Na₄Fe₂BeAs₄ [#121] by r²SCAN+rVV10 -> largest altermagnetic band splitting 0.92 eV, mean altermagnetic band splitting 0.148 eV, energy by which the lowest altermagnetic ordering is favored over its best non-AM competitor 7.5 meV per magnetic atom
Co₂As₂O₅ [#5] by r²SCAN+U -> largest altermagnetic band splitting 0.29 eV, mean altermagnetic band splitting 0.067 eV, energy by which the lowest altermagnetic ordering is favored over its best non-AM competitor 0.3 meV per magnetic atom
AgCoF₅ [#15] by DFT-r2SCAN -> largest altermagnetic band splitting 0.10 eV, mean altermagnetic band splitting 0.013 eV, energy by which the lowest altermagnetic ordering is favored over its best non-AM competitor 8.1 meV per magnetic atom
Rb₂TcI₆ [#14] by r²SCAN+rVV10 -> largest altermagnetic band splitting 0.07 eV, mean altermagnetic band splitting 0.006 eV, energy by which the lowest altermagnetic ordering is favored over its best non-AM competitor 0.1 meV per magnetic atom
RbMn₂ScTe₄ [#42] by r²SCAN+rVV10 -> largest altermagnetic band splitting 0.47 eV, mean altermagnetic band splitting 0.111 eV, energy by which the lowest altermagnetic ordering is favored over its best non-AM competitor 0.0 meV per magnetic atom
CoMnF₄ [#109] by r²SCAN+U -> largest altermagnetic band splitting 0.16 eV, mean altermagnetic band splitting 0.040 eV, energy by which the lowest altermagnetic ordering is favored over its best non-AM competitor 8.5 meV per magnetic atom